DFT results

According to r2SCAN+U, Li₃Mn₂(P₂O₇)₂ (P1, no. 1) has a maximum atomic magnetic moment μ_max of 4.16 μ_B, a spontaneous magnetization of 0.39 T and an energetic preference for ferromagnetism over the lowest-lying alternative ordering of 1 meV per magnetic atom.
At the DFT-HSE06 level, TiCu2Zn (F-43m) (remark: without LO-TO splitting) shows a highest phonon wavenumber at q = 0 (without LO–TO splitting) of 277 cm^-1.